First-principles data

When Ta3MoAu2 (space group Amm2) is calculated with GGA-PBEsol, the conventional cell volume is 202.3 Å³ and the number of formula units Z is 2.

We ran PBE+D3(BJ) on SnCuO2 (space group P4mm) and found that its conventional cell volume is 62.22 Å³, its number of formula units Z is 1 and its volume per atom is 15.55 Å³.

When Sn2ICl3 (space group C2/m) is calculated with r2SCAN+rVV10, the conventional cell volume (24 atoms) is 796.3 Å³.

We ran GGA-PBE on Fe2HfSi2 (space group Pbcm) and found that its conventional cell volume (20 atoms) is 262.4 Å³ and its volume per atom is 13.12 Å³.

When ZrZnAl2 (space group P4/mmm) is calculated with r²SCAN, the conventional cell volume (Z = 1) is 66.84 Å³.

When Ca9CdO10 (space group Cmmm) is calculated with r²SCAN, the conventional cell volume (Z = 2) is 547.6 Å³.

When PbHgSeTe (space group R3m) is calculated with rSCAN, the conventional cell volume (hexagonal axes) is 355.0 Å³ and the number of formula units Z is 3.

We ran r²SCAN on cubic CuZrF6 and found that its conventional cell volume (Z = 4) is 519.4 Å³.

We ran rVV10 on InSe (space group C2/m) (remark: doubtful: it relaxed to a cell whose proportions differ from the given one's by over 8%) and found that its conventional cell volume is 223.6 Å³ and its number of atoms in the cell is 8.

We ran GGA-PBE on YCo4Ge6 (space group I-42m) and found that its conventional cell volume (22 atoms) is 340.3 Å³.

We ran MACE-MPA-0 (machine-learned potential) on Ta3NbSn2Se12 (space group P1) (remark: doubtful: it relaxed to a cell whose proportions differ from the given one's by over 8%) and found that its conventional cell volume (18 atoms) is 496.9 Å³.

When Mg7Hg2 (space group P-3m1) is calculated with r²SCAN, the conventional cell volume is 192.6 Å³ and the number of formula units Z is 1.